Calculated properties

| Compound | Symmetry | Functional | Remark | Result |
|---|---|---|---|---|
| trigonal MgSb2Te4 | P-3m1, #164 | r2SCAN+rVV10 | - | ρ 5.37 g cm⁻³; formation energy with respect to competing phases 117 meV per atom; cohesive energy 2.76 eV/atom |
| glassy SiO2-Al2O3-SrO (28.9 mol% SrO and 20.5 mol% Al2O3, balance SiO2) | - | r2SCAN+rVV10 | a learned potential made the glass | mass density 3.08 g cm⁻³ |